Within r2SCAN meta-GGA, V6WMo2 (Fmmm) is found to have a bulk modulus of 225 GPa.